Simulation summary

| formula | space group | case | theory | remark | result |
|---|---|---|---|---|---|
| La2GaAl2Ge | P-6m2 | - | r2SCAN | - | heat of formation -0.75 eV/atom |
| LaYBC2 | I4mm | - | r2SCAN | - | heat of formation -0.46 eV/atom |
| Sn6SiO8 | P63mc | electrons | r2SCAN + spin-orbit coupling | - | largest ratio of power factor to scattering time at 300 K 11 ×10¹⁰ W/(m K² s); largest ratio of power factor to scattering time at 600 K 28 ×10¹⁰ W/(m K² s); largest ratio of power factor to scattering time at 900 K 38 ×10¹⁰ W/(m K² s) |
| Cu2HfBr6 | R-3 | - | r2SCAN | - | conduction-band effective mass 1.03 m_e |
| TaInO2 | R-3m | - | PBEsol | - | DOS within ~0.2 eV of EF 0.411 states/eV per atom; average electron speed at the Fermi level 6.027 10⁵ m/s |
| Sc6ZnSb2 | P-62m | - | r2SCAN | - | magnetic ordering temperature in the mean-field approximation 954 K; asymptotic Curie temperature 942 K; magnon bandwidth W 888 meV |
| CaTi2O5 | Pbam | T/K = 300 | r2SCAN | - | lattice thermal conductivity along the a axis 2.4 W/m·K; lattice thermal conductivity along the b axis 4.2 W/m·K; κL along c 3.6 W/m·K |
| ferroelectric orthorhombic HfO2 | - | titanium incorporated on the hafnium sublattice next to a vacant hafnium site (TiHf–VHf) | HSE06 | the host may rearrange around Ti_Hf–v_Hf(0); Ti_Hf–v_Hf can rearrange into a lower defect; v_Hf(0) can rearrange into a lower defect; the host may rearrange around v_Hf(0); v_Hf can rearrange into a lower defect | binding energy (energy released on pairing) for neutral defects 0.51 eV |